DFT results

Formula, Space group, Theory, Result
GdNi2Hg, Pmma, DFT-r2SCAN, unit cell volume (8 atoms) 139.7 Å³
MgScB4, "Immm, no. 71", DFT (LDA), unit cell volume 112.9 Å³; number of formula units Z 2
palladium (Pd), "Fm-3m, no. 225", DFT-r2SCAN, unit cell volume (4 atoms) 59.83 Å³; volume per atom 14.96 Å³
Ni3Zn, "P63/mmc, no. 194", DFT-r2SCAN, unit cell volume (Z = 2) 88.32 Å³